orthorhombic InTiF5 (indium titanium fluoride) (space group Imm2) by r2SCAN+SOC => volume of the conventional unit cell 267.8 Å³, number of formula units Z 2
ThCr2Si2-type barium iron arsenide by DFT (PBEsol) (remark: doubtful: a missing or small moment may come from starting with too little spin, or none) => cell volume V (Z = 2) 189.4 Å³
tetragonal copper(II) metaarsenite (CuAs2O4) (space group P4_2/mbc) by rVV10 => unit cell volume (28 atoms) 431.2 Å³
cubic LiIrAl2 intermetallic (space group Fm-3m) by PET-OMat-S (machine-learned potential) => unit-cell volume 220.0 Å³, number of formula units Z 4
rhombohedral Sc3AlN4 (scandium aluminum nitride) (space group R-3m) by PET-OMat-S+D3(BJ) (machine-learned potential) => cell volume V (hexagonal axes) 251.3 Å³, number of atoms in the cell 24
orthorhombic IrCu intermetallic (space group Fddd) by hybrid DFT (HSE06) => unit cell volume (Z = 8) 208.0 Å³
Co2Pt2Ni3 (space group C2/m) by PET-OMat-S (machine-learned potential) => cell volume (Z = 2) 172.2 Å³, volume per atom 12.30 Å³
Cd4Zn3S5Te2 (space group R3m) by HISS => conventional cell volume (hexagonal axes) 1054 Å³, number of formula units Z 3, volume per atom 25.10 Å³
trigonal LaMgAg2In2 intermetallic (space group P-3m1) by optB86b-vdW => unit-cell volume (6 atoms) 140.4 Å³, volume per atom 23.41 Å³
trigonal Ga5InN6 (gallium indium nitride) (space group P3m1) by GFN1-xTB (tight binding) => unit cell volume (Z = 1) 162.9 Å³
tetragonal InYAl2N4 (indium yttrium aluminum nitride) (space group P-42m) by rVV10 => volume of the conventional unit cell 110.6 Å³, number of formula units Z 1, volume per atom 13.82 Å³
rhombohedral LiSr3RuO6 (lithium strontium ruthenium oxide) (space group R-3c) by DFT (r2SCAN) => unit cell volume (hexagonal axes) 893.0 Å³, number of atoms in the cell 66
tetragonal Ti10Zn8GaGe (titanium zinc gallium germanide) (space group I4/mmm) by DFT (PBEsol) => conventional cell volume 594.1 Å³, number of atoms in the cell 40
monoclinic Tl2In32Se15S31 (space group Pm) by hybrid DFT (HSE06) => cell volume V 2509 Å³, number of formula units Z 1
trigonal TaPtS3Se (space group P3m1) by rVV10 => cell volume (6 atoms) 123.3 Å³
trigonal GeSi3O8 (space group P3m1) by r2SCAN+rVV10 => volume of the unit cell 212.7 Å³, number of atoms in the cell 12
sphalerite zinc monoselenide by PET-OMat-S (machine-learned potential) => unit cell volume 189.1 Å³, number of formula units Z 4
monoclinic Ru2CoNiSi8 (ruthenium cobalt nickel silicide) (space group P2/m) by DFT (PBEsol) => unit cell volume 164.8 Å³, number of atoms in the cell 12
rhombohedral Rb3SnBr6 (rubidium tin bromide) (space group R-3) by r2SCAN+rVV10 => unit-cell volume (hexagonal axes) 2312 Å³, number of formula units Z 6
tetragonal Cu2ScAlSe4 (copper scandium aluminum selenide) (space group I-42m) by DFT (PBEsol) => cell volume V (Z = 2) 357.5 Å³
orthorhombic BaCaPd2Al4 intermetallic (space group Amm2) by hybrid DFT (HSE06) => volume of the unit cell 360.2 Å³, number of formula units Z 2, volume per atom 22.52 Å³
tetragonal BaTe3O8 (space group P4_2/m) by HSE06+D3 => unit cell volume 323.5 Å³, number of formula units Z 2
MgCd3SeTe2S (space group Pm) by DFT (LDA) => unit cell volume (8 atoms) 229.5 Å³
tetragonal NbTaC2 (niobium tantalum carbide) (space group P4/mmm) by PET-OMAD-S (machine-learned potential) => volume of the conventional unit cell 43.93 Å³, number of atoms in the cell 4